We ran r2SCAN on a dilute Bi solute in Cr3PdN (P-4m2) (remark: it replaces Pd) and found that its E_sol at the solubility limit is 1.08 eV and its solute-induced volume change is 10.7 Å³ per solute atom.
When a dilute solid solution of cobalt in BiTi₈O₇ (bismuth titanium oxide) (Cmmm, No. 65) is calculated with r2SCAN (remark: it replaces Bi), the E_sol at the solubility limit is 0.01 eV, the solute-induced volume change is -12.2 Å³ per solute atom and the impurity magnetic moment is -1.5 μB.
When a dilute solid solution of zirconium in Mn₆Ge₂B (P-62m, No. 189) is calculated with r2SCAN (remark: it replaces Mn), the E_sol at the solubility limit is 0.91 eV, the solute-induced volume change is 6.5 Å³ per solute atom and the impurity magnetic moment is -0.4 μB.
We ran r2SCAN on a dilute solid solution of silicon in β-dimolybdenum nitride (remark: it replaces Mo) and found that its E_sol at the solubility limit is 2.48 eV and its solute-induced volume change is -1.7 Å³ per solute atom.
We ran r2SCAN on a dilute Au solute in Sr2Bi2Ti2OF2 (I4/mmm) (remark: it replaces O) and found that its E_sol at the solubility limit is 0.45 eV and its solute-induced volume change is 33.1 Å³ per solute atom.
When a dilute Te solute in TaRu3 (P-6m2) is calculated with r2SCAN (remark: it replaces Ta), the E_sol at the solubility limit is 0.29 eV and the solute-induced volume change is 2.4 Å³ per solute atom.
We ran r2SCAN on a dilute solid solution of silicon in MnCoP (manganese cobalt phosphide) (Pnma, No. 62) (remark: it replaces P) and found that its E_sol at the solubility limit is 0.04 eV and its solute-induced volume change is 1.9 Å³ per solute atom.
We ran r2SCAN on a dilute solid solution of silicon in AlB2-type titanium diboride (remark: it replaces B) and found that its E_sol at the solubility limit is 2.31 eV, its solute-induced volume change is 9.3 Å³ per solute atom and its vacancy–solute binding energy at the most strongly binding neighbor site is 1.95 eV.